DFT results

L12 scandium trialuminide by r²SCAN -> strongest Raman line efficiency 0 ×10⁻⁹ per cm per sr, total Raman efficiency 0 ×10⁻⁹ per cm per sr
Cu3Au-type Pd3Sn by r²SCAN -> strongest Raman line efficiency 0 ×10⁻⁹ per cm per sr, total Raman efficiency 0 ×10⁻⁹ per cm per sr
TbCd [Pm-3m] by r²SCAN -> strongest Raman line efficiency 0 ×10⁻⁹ per cm per sr, total Raman efficiency 0 ×10⁻⁹ per cm per sr